First-principles data

## Ti2Mo [Pnma]
r2SCAN results
L* value: 81
CIELAB red-green coordinate a*: 1
yellowness (b*): 1
C* (CIELAB color): 1

## Ba3Co4Ge4 [I-43m]
r2SCAN results
L* value: 75
CIELAB red-green coordinate a*: 1
yellowness (b*): 3
C* (CIELAB color): 3

## CaTcIrSi2 [I-4m2]
r2SCAN results
L* value: 74
CIELAB red-green coordinate a*: 0.00
yellowness (b*): 5
C* (CIELAB color): 5

## PaRuGa2 [P21/m]
r2SCAN results
L* value: 79
CIELAB red-green coordinate a*: -2
yellowness (b*): 2
C* (CIELAB color): 3

## Mn2Fe [I4/mmm]
r2SCAN results
L* value: 79
CIELAB red-green coordinate a*: 5
yellowness (b*): 1
C* (CIELAB color): 5

## Zr6IrSe2 [P-62m]
r2SCAN results
L* value: 81
CIELAB red-green coordinate a*: 0.00
yellowness (b*): 2
C* (CIELAB color): 2

## Ga4Bi3As [R3m]
r2SCAN+rVV10 results
L* value: 70
CIELAB red-green coordinate a*: 1
yellowness (b*): 2
C* (CIELAB color): 2

## LiZrPd [P4/nmm]
r2SCAN results
L* value: 80
CIELAB red-green coordinate a*: -4
yellowness (b*): -5
C* (CIELAB color): 6